Computed values

According to r2SCAN, Bi3ZrNbO9 in P21 has a K0 of 69 GPa.